First-principles data

Within r²SCAN, the Sr-Pt-Al compound Sr<sub>2</sub>PtAl (No. 160) (ε<sub>biax</sub> = +2.4% in the (0001) plane, all other strains zero) is found to have an electronic density of states near the Fermi level (within about 0.2 eV) of 0.817 states/eV per atom, a Fermi-surface average of v<sub>F</sub> of 4.491 10⁵ m/s, an energy relative to the unstrained structure of 9.917 meV atom⁻¹ and an average in-plane normal stress (+ tensile, − compressive) of 1.758 GPa.
the cesium rubidium gold iodide CsRbAuI (No. 216) was studied in OFR2, where its computed bandgap energy equals 3.06 eV.